DFT results

- Y<sub>4</sub>Ir<sub>2</sub>Pd [#166]: r2SCAN formation energy per atom -0.9 eV/atom
- (001) BaThRe<sub>4</sub>Si<sub>4</sub>C<sub>2</sub> surface [#123]: r2SCAN E<sub>surf</sub> 0.8 J m⁻²
- Y<sub>3</sub>P<sub>2</sub>S [#164]: r2SCAN ρλ figure of merit along the worst transport axis 33.1 ×10⁻¹⁶ Ω m²
- Ca<sub>2</sub>Al<sub>2</sub>O<sub>5</sub> [#69], H<sub>i</sub>: HSE06 transition level (-/+) above E<sub>v</sub> 3.03 eV, transition level (-/+) below E<sub>c</sub> 2.13 eV
- NbMoTe4, sheet: optB88-vdW work function 5.1 eV
- BaBr<sub>3</sub> [#11]: r²SCAN+rVV10 free-carrier plasma energy without interband screening 3.73 eV, lowest unscreened intraband plasma energy over electric-field directions 0.02 eV, position of the lowest plasmon resonance 3.47 eV, onset of interband transitions 6.11 eV, width of the transparency window above the plasmon 2.65 eV, plasmonic quality factor −ε<sub>1</sub>/ε<sub>2</sub> at 633 nm 0.13
- LuCuSSe [#156]: HSE06 calculated bandgap 2.3 eV
- (100) Cu<sub>2</sub>ZnSiTe<sub>2</sub>S<sub>2</sub> surface [#5], a half-occupied layer of Cu termination above Te: r2SCAN outward relaxation of surface Cu atoms relative to the slab center -1.09 Å
- Rb2LiAlCl6 [Fm-3m]: r²SCAN+rVV10 electron occupation of the 4p subshell per rubidium atom 6.0, centroid of the occupied Rb 4p PDOS (E<sub>VBM</sub> = 0) -8.49 eV, electron occupation of the 3p subshell per aluminum atom 1.6, electron occupation of the 3p subshell per chlorine atom 5.6, centroid of the occupied Cl 3p PDOS (E<sub>VBM</sub> = 0) -1.56 eV
- beta-BaCu<sub>4</sub>S<sub>3</sub>, Pm<sub>Cu</sub>, 8f lattice site located at 0, 0.09, 0.52: HSE06 (remark: further charges may be stable; The perfect crystal gains by a distortion that a defect or a carrier set off in another calculation, so it is probably unstable at 0 K, and these numbers are for the undistorted form; 4f levels left out) double donor level (+/2+) above E<sub>v</sub> 0.84 eV, double donor level (+/2+) below E<sub>c</sub> 0.04 eV, donor level (0/+) above E<sub>v</sub> 0.87 eV, donor level (0/+) below E<sub>c</sub> 0.01 eV
- CoCr2Se3S [Cm]: r²SCAN and HSE06 (remark: signs depend on the cell's orientation) piezoelectric constant d11 0.0 pC/N, piezoelectric constant d12 -0.9 pC/N, piezoelectric constant d13 0.8 pC/N, piezoelectric constant d15 1.7 pC/N, piezoelectric constant d24 0.1 pC/N, piezoelectric constant d26 0.6 pC/N
- chalcopyrite CdSnP<sub>2</sub>: r²SCAN+rVV10 and r²SCAN electron Fröhlich coupling constant 0.097, conduction-band polaron binding energy 3.8 meV, electron-polaron mass m<sub>pol</sub> 0.076 mₑ, Fröhlich polaron coupling constant for holes 0.196, hole polaron binding energy 7.6 meV, mean longitudinal optical phonon energy 39 meV
- La<sub>2</sub>InRhO<sub>6</sub> [#14]: r2SCAN Pugh's ratio B/G 2.90, longitudinal elastic wave velocity (v<sub>l</sub>) 5.86 km s⁻¹, transverse speed of sound 2.85 km s⁻¹, Debye sound velocity v<sub>D</sub> 3.20 km s⁻¹, Debye temperature T<sub>D</sub> 403 K, minimum lattice thermal conductivity 1.1 W/m·K
- VGaAl<sub>2</sub> [#139]: r2SCAN electron occupation of the 3d subshell per vanadium atom 4.2, occupied V 3d band centre relative to E<sub>F</sub> -1.57 eV, electron occupation of the 4s subshell per gallium atom 1.1, occupied Ga 4s band centre relative to E<sub>F</sub> -6.64 eV, electron occupation of the 4p subshell per gallium atom 2.2, occupied Ga 4p band centre relative to E<sub>F</sub> -4.32 eV
- TeSeO<sub>4</sub> [#9], Sn<sub>Te</sub>: r²SCAN with HSE06 band edges (remark: further charges may be stable) transition level (2-/0) above E<sub>v</sub> 2.51 eV, transition level (2-/0) below E<sub>c</sub> 1.68 eV
- GaAlN<sub>2</sub> [#156], N<sub>i</sub>: r²SCAN with HSE06 band edges photoluminescence linewidth at 300 K for recombination of a conduction-band electron with the defect in charge state 0 0.67 eV
- Sr2LaPtO6 [Fm-3m]: r2SCAN density of electronic states at ε<sub>F</sub> 0.40 per eV per atom
- CuSiO<sub>3</sub> [#51]: rVV10 (remark: not the ground state) lowest optical phonon frequency at Γ (imaginary shown as negative) 48.24 cm^-1
- Ti<sub>2</sub>IrPtNi<sub>2</sub>Zn<sub>2</sub> [#115]: HSE06 density of states within about 0.2 eV of the Fermi energy 0.419 states/eV per atom
- Sr<sub>3</sub>CaPtO<sub>6</sub> [#167], CB electrons: HSE06+SOC Seebeck coefficient S at T = 300 K and doping concentration 1e+18 cm⁻³ -772 uV/K, Seebeck coefficient S at T = 300 K and doping concentration 1e+19 cm⁻³ -574 uV/K, Seebeck coefficient S at T = 300 K and doping concentration 1e+20 cm⁻³ -376 uV/K, Seebeck coefficient S at T = 300 K and doping concentration 1e+21 cm⁻³ -181 uV/K
- CaNb2O6 [Pbam], holes: HSE06+SOC Seebeck coefficient S at T = 900 K and doping concentration 1e+18 cm⁻³ 787 uV/K, Seebeck coefficient S at T = 900 K and doping concentration 1e+19 cm⁻³ 589 uV/K, Seebeck coefficient S at T = 900 K and doping concentration 1e+20 cm⁻³ 391 uV/K, Seebeck coefficient S at T = 900 K and doping concentration 1e+21 cm⁻³ 200 uV/K
- Tb<sub>6</sub>Ni<sub>2</sub>Sn [#71]: r2SCAN terbium 5d density of states at the Fermi energy per eV per terbium atom 0.89, nickel 3d density of states at the Fermi energy per eV per nickel atom 0.41, tin 5s density of states at the Fermi energy per eV per tin atom 0.034, tin 5p density of states at the Fermi energy per eV per tin atom 0.29
- (001) AcBiOS<sub>2</sub> surface [#129]: r²SCAN+rVV10 VBM depth below vacuum 5.3 eV
- CsHoS<sub>2</sub> [#166]: HSE06 (remark: 4f levels left out) calculated bandgap 3.0 eV